When CaAgSb (F-43m) is calculated with a learned potential, quasi-harmonic to first order, at constant pressure, on a structure that the potential relaxed and DFT didn't, the C_p at 300 K (MLIP) is 74.1 J/(mol K).
We ran PBEsol, harmonic, at constant volume on tetragonal MnZrV2O8 (#119) and found that its vibrational heat capacity at 298 K from PBEsol harmonic phonon calculations is 224 J/(mol K).
When hexagonal Dy3CuSnSe7 (#173) is calculated with self-consistent phonons (a learned potential corrected by r2SCAN, on DFT's structure as the potential relaxed it when warm), the dynamical stabilization temperature (SCPH, r2SCAN-corrected potential) is 0.0 K, the static ω of the softest cell-doubling phonon (T = 300 K, SCPH, r²SCAN-corrected ML potential) is 23 cm^-1, the static SCPH frequency of the lowest zone-center optical mode at 300 K using an r2SCAN-corrected MLIP is 13 cm^-1, the SCPH static frequency of the lowest Γ-point optical mode (if polar) at 300 K with an r2SCAN-corrected MLIP is 13 cm^-1, the static ω_min in the supercell (SCPH, r2SCAN-corrected ML potential, T = 300 K) is 13 cm^-1 and the SCPH phonon entropy S_ph(300 K) from an ML potential with an r²SCAN correction is 487 J/(mol K).
When cubic Li2AgIn (#216) is calculated with DFT (PBEsol), the lowest zone-centre optic mode frequency (negative when imaginary) is 127.0 cm^-1, the average linear CTE at 300 K is 22.56 ×10⁻⁶ K⁻¹, the heat-capacity-weighted average of the mode Grüneisen parameters at 300 K is 1.546, the Cp (300 K) is 94.84 J/(mol K) and the entropy S at T = 298.15 K is 133.12 J/(mol K).
When PdCuSn2 (P-3m1) is calculated with PBEsol, harmonic, at constant volume, the vibrational heat capacity at 298 K from PBEsol harmonic phonon calculations is 96.4 J/(mol K).
We ran PET-OMAD-S (machine-learned potential) on AlB2-type ZrB2 and found that its average linear CTE at 300 K is 6.018 ×10⁻⁶ K⁻¹, its heat-capacity-weighted average of the mode Grüneisen parameters at 300 K is 1.452, its Cp (300 K) is 50.22 J/(mol K) and its entropy S at T = 298.15 K is 38.19 J/(mol K). As measured, it has a linear thermal expansion coefficient of 5.9 10⁻⁶/K (AlB2 type (C32), ceramic), a heat capacity of 12 cal/(mol K) (293 K) and a standard entropy of 35.94 J/(mol K) (single crystal, 298.15 K, adiabatic calorimetry).
When K7NaS4 (P-43m) is calculated with DFT (PBEsol), the direction-averaged optical dielectric constant is 3.228, the average linear CTE at 300 K is 28.27 ×10⁻⁶ K⁻¹, the heat-capacity-weighted average of the mode Grüneisen parameters at 300 K is 1.410, the Cp (300 K) is 299.3 J/(mol K), the entropy S at T = 298.15 K is 468.6 J/(mol K) and the directionally averaged long-wavelength refractive index is 1.796.
We ran r2SCAN+rVV10, harmonic, at constant volume on orthorhombic NaAuS (#63) (element: Na) and found that its lattice specific heat at 298 K in the harmonic approximation (r2SCAN) is 69.9 J/(mol K).
When cubic Cd4Se3S (#215) is calculated with DFT (PBEsol), the average linear CTE at 300 K is 3.904 ×10⁻⁶ K⁻¹, the heat-capacity-weighted average of the mode Grüneisen parameters at 300 K is 0.442, the Cp (300 K) is 191.04 J/(mol K) and the entropy S at T = 298.15 K is 330.88 J/(mol K).
We ran PBEsol, quasi-harmonic to first order, at constant pressure on cubic ZrOsSb (#216) and found that its isobaric heat capacity C_p at 300 K (PBEsol) is 75.3 J/(mol K).
We ran r2SCAN, quasi-harmonic to first order, at constant pressure, with the electrons' part, if any on hexagonal Zr3Nb2Ge3B (#193) and found that its C_p(300 K) from r2SCAN is 205.2 J/(mol K).
We ran a learned potential, quasi-harmonic to first order, at constant pressure, on a structure that the potential relaxed and DFT didn't on hexagonal Zr5CoBi3 (#193) and found that its C_p at 300 K (MLIP) is 219.6 J/(mol K).
When cubic BN is calculated with DFT (PBEsol), the average linear CTE at 300 K is 1.650 ×10⁻⁶ K⁻¹, the heat-capacity-weighted average of the mode Grüneisen parameters at 300 K is 0.834, the Cp (300 K) is 16.216 J/(mol K) and the entropy S at T = 298.15 K is 6.616 J/(mol K). As measured, it has a linear thermal expansion coefficient of 4.8 10⁻⁶/K (zincblende, 294 to 773 K) and a heat capacity of 16.03 J/(mol K) (c-BN (zincblende), 300 K). As measured, BN (hexagonal, P63/mmc) has a standard entropy of 14.8 J/(mol K) (298 K).
We ran DFT (PBEsol) on trigonal LiNbO3 and found that its lowest zone-centre optic mode frequency (negative when imaginary) is 149.1 cm^-1, its average linear CTE at 300 K is 11.97 ×10⁻⁶ K⁻¹, its heat-capacity-weighted average of the mode Grüneisen parameters at 300 K is 1.379, its Cp (300 K) is 96.60 J/(mol K) and its entropy S at T = 298.15 K is 87.30 J/(mol K). As measured, LiNbO3 (R3c) has a linear thermal expansion coefficient of 10 10⁻⁶/K (273 to 673 K, mean linear coefficient), a heat capacity of 22.9 cal/(mol K) (300 K) and a standard entropy of 85.4 J/(mol K) (hexagonal, 298 K).
We ran r2SCAN, harmonic, at constant volume on hexagonal Mo2N (#194) and found that its lattice specific heat at 298 K in the harmonic approximation (r2SCAN) is 61.2 J/(mol K). Experimentally, Mo2N (Fe4N type, Pm-3m) has a heat capacity of 60.3 J/(mol K).
When GaAs is calculated with PET-OMAD-S (machine-learned potential), the average linear CTE at 300 K is 6.407 ×10⁻⁶ K⁻¹, the heat-capacity-weighted average of the mode Grüneisen parameters at 300 K is 0.716, the Cp (300 K) is 46.88 J/(mol K) and the entropy S at T = 298.15 K is 67.52 J/(mol K). In the lab, it shows a linear thermal expansion coefficient of 5.7 10⁻⁶/K (293 to 473 K), a Grüneisen parameter of 0.75 (high-temperature value, thermal expansion), a heat capacity of 50.6 J/(mol K) (zincblende, 300 K) and a standard entropy of 15.34 cal/(mol K) (single crystal, 298 K).
When cubic NbIr3 (#221) is calculated with PET-OMAD-S (machine-learned potential), the average linear CTE at 300 K is 6.015 ×10⁻⁶ K⁻¹, the heat-capacity-weighted average of the mode Grüneisen parameters at 300 K is 2.034, the Cp (300 K) is 96.24 J/(mol K) and the entropy S at T = 298.15 K is 135.24 J/(mol K).
We ran PET-MAD, by thermodynamic integration on orthorhombic Ca3Cu3Ge4 (#63) and found that its T_m (universal MLIP) is 1233 K, its heat of fusion by a universal potential is 213 kJ/mol and its volume change on fusion calculated with a universal interatomic potential is 5.5 %.
When Li9Zn2P2F7 (P4/nmm) is calculated with a learned potential, quasi-harmonic to first order, at constant pressure, on a structure that the potential relaxed and DFT didn't, the C_p at 300 K (MLIP) is 434 J/(mol K).
We ran r2SCAN+rVV10, harmonic on ZrTeSe (P3m1) (at: A) and found that its upper edge divided by lower edge of the lowest-frequency gap in the r2SCAN phonon spectrum (set to 1 without a gap) is 1, its ZPVE (r²SCAN) is 24.1 meV/atom, its vibrational entropy S_vib at 298 K (r2SCAN) is 117.6 J/(mol K) and its lowest phonon at A (negative if imaginary) by r2SCAN is 24 cm⁻¹.
When orthorhombic NdRe2Si2 (#74) is calculated with PBEsol, quasi-harmonic to first order, at constant pressure, the isobaric heat capacity C_p at 300 K (PBEsol) is 115.0 J/(mol K).
We ran harmonic phonons (r2SCAN+U, with PBEsol+U's Born charges) on monoclinic LiCoF4 (#14) and found that its ratio of upper to lower edge of the lowest phonon band gap (r2SCAN+U, 1 if no gap) is 1, its r2SCAN+U ZPE is 56.1 meV/atom, its r2SCAN+U vibrational entropy S_vib at 298 K is 127.8 J/(mol K) and its C_V at 298 K (harmonic, r²SCAN+U) is 123.0 J/(mol K).
When BaInSn3 (I4mm) is calculated with a learned potential, harmonic, on a structure that the potential relaxed and DFT didn't, the ω_upper/ω_lower of the lowest phonon gap (MLIP, 1 if none) is 1.18, the vibrational zero-point energy calculated with a machine learning force field is 16.3 meV/atom and the S_vib (298 K, MLIP) is 251.5 J/(mol K).
We ran a learned potential, harmonic, on a structure that the potential relaxed and DFT didn't on Li6ZnTe4 (P63mc) and found that its ω_upper/ω_lower of the lowest phonon gap (MLIP, 1 if none) is 1.31, its vibrational zero-point energy calculated with a machine learning force field is 33.0 meV/atom and its S_vib (298 K, MLIP) is 390 J/(mol K).
When rock salt PbSe (#225) is calculated with DFT (PBEsol), the average linear CTE at 300 K is 18.21 ×10⁻⁶ K⁻¹, the heat-capacity-weighted average of the mode Grüneisen parameters at 300 K is 2.051, the Cp (300 K) is 50.78 J/(mol K) and the entropy S at T = 298.15 K is 100.46 J/(mol K). As measured, PbSe (Fm-3m) has a linear thermal expansion coefficient of 19 10⁻⁶/K (298 K), a Grüneisen parameter of 1.65 (NaCl type), a heat capacity of 48.6 J/(mol K) (300 K) and a standard entropy of 102.5 J/(mol K) (clausthalite, 298.15 K).
When AuSb2 (Pa-3) (at 8 GPa) is calculated with DFT (PBEsol), the lowest zone-centre optic mode frequency (negative when imaginary) is 33.09 cm^-1, the average linear CTE at 300 K is 5.379 ×10⁻⁶ K⁻¹, the heat-capacity-weighted average of the mode Grüneisen parameters at 300 K is 1.159, the Cp (300 K) is 73.50 J/(mol K) and the entropy S at T = 298.15 K is 126.69 J/(mol K). In experiments on AuSb2 (Pa-3) at ambient pressure, the heat capacity is 18.5 cal/(mol K) (298 K) and the standard entropy is 119.2 J/(mol K) (298 K).
When Na2Sb(AsF6)F6 (P312) (temperature: 300) is calculated with PET-MAD, anharmonic (SCPH), at 300 K, on a structure that the potential relaxed and DFT didn't, the MLIP-based SCPH volume V at T = 300 K is 14.31 Å³/atom and the S_vib (300 K, SCPH, MLIP) is 395 J/(mol K).
When triclinic Li4CaZnFe4O10 (#1) is calculated with PET-OMat, harmonic, on a structure that the potential relaxed and DFT didn't, the ω_upper/ω_lower of the lowest phonon gap (MLIP, 1 if none) is 1, the vibrational zero-point energy calculated with a machine learning force field is 65.0 meV/atom and the S_vib (298 K, MLIP) is 374 J/(mol K).
When AlB2-type VB2 (P6/mmm) (at 5 GPa) is calculated with PET-OMAD-S (machine-learned potential), the entropy S at T = 298.15 K is 30.84 J/(mol K). Measurements on VB2 (P6/mmm) at ambient pressure find a standard entropy of 7.2 cal/(mol K) (298 K).
When cubic Rb4BrCl3 (#221) is calculated with DFT (PBEsol), the direction-averaged optical dielectric constant is 2.439, the average linear CTE at 300 K is 38.73 ×10⁻⁶ K⁻¹, the heat-capacity-weighted average of the mode Grüneisen parameters at 300 K is 1.645, the Cp (300 K) is 207.84 J/(mol K), the entropy S at T = 298.15 K is 396.32 J/(mol K) and the directionally averaged long-wavelength refractive index is 1.562.
When villiaumite (NaF) is calculated with DFT (PBE), the average linear CTE at 300 K is 33.73 ×10⁻⁶ K⁻¹, the heat-capacity-weighted average of the mode Grüneisen parameters at 300 K is 1.588, the Cp (300 K) is 47.70 J/(mol K) and the entropy S at T = 298.15 K is 52.96 J/(mol K). Experimentally, it has a linear thermal expansion coefficient of 33.5 10⁻⁶/K (300 K), a Grüneisen parameter of 1.51 (298 K), a heat capacity of 47 J/(mol K) (298 K) and a standard entropy of 51.5 J/(mol K) (villiaumite, 298 K).
We ran PBEsol, harmonic, at constant volume on orthorhombic BaInS2Cl (#26) and found that its vibrational heat capacity at 298 K from PBEsol harmonic phonon calculations is 117.5 J/(mol K).